formula & space group & functional & result \\
\hline
UCoSiC & P4/nmm, No. 129 & r²SCAN & band centre from the Fermi level (filled shells, Si 3p) -4.11 eV; electrons per atom (filled shells, C 2p) 3.1; band centre from the Fermi level (filled shells, C 2p) -3.04 eV \\
KEuS2 & R-3m & r²SCAN+rVV10 & band centre from the Fermi level (filled shells, S 3p) -1.54 eV \\
SnTa$_3$Se$_6$ & P6$_3$/mcm, No. 193 & r²SCAN & band centre from the Fermi level (filled shells, Se 4p) -3.67 eV \\
Ca2Ni4SnAs3 & P-4m2 & r²SCAN & band centre from the Fermi level (filled shells, As 4s) -11.80 eV; electrons per atom (filled shells, As 4p) 4.1; band centre from the Fermi level (filled shells, As 4p) -4.08 eV \\
MnPa$_2$SeS$_4$ & C2/m, No. 12 & r²SCAN & band centre from the Fermi level (filled shells, Se 4p) -3.61 eV; electrons per atom (filled shells, S 3p) 4.5; band centre from the Fermi level (filled shells, S 3p) -4.01 eV \\
Ba$_4$SrLa$_3$Te$_8$ & R$\bar{3}$m, No. 166 & r²SCAN+rVV10 & band centre from the Fermi level (filled shells, Te 5s) -11.88 eV; electrons per atom (filled shells, Te 5p) 5.0; band centre from the Fermi level (filled shells, Te 5p) -3.58 eV \\